First-principles data

- WS2 on SnSe2: r²SCAN+rVV10 with HSE06 band edges (remark: this method failed a lab check: barrier for holes) band offset VBM(SnSe₂) − VBM(WS₂) -0.640 eV
- MoTe₂/MoSeTe bilayer: r²SCAN+rVV10 with HSE06 band edges (remark: this method failed a lab check: barrier for holes) band offset VBM(MoSeTe) − VBM(MoTe₂) 0.052 eV
- WTeSe/ZrSe₂ bilayer: r²SCAN+rVV10 with HSE06 band edges (remark: this method failed a lab check: barrier for holes) band offset VBM(ZrSe₂) − VBM(WTeSe) -0.528 eV
- GeI2 on ZrS2: r²SCAN+rVV10 with HSE06 band edges (remark: this method failed a lab check: barrier for holes) band offset VBM(ZrS₂) − VBM(GeI₂) -0.709 eV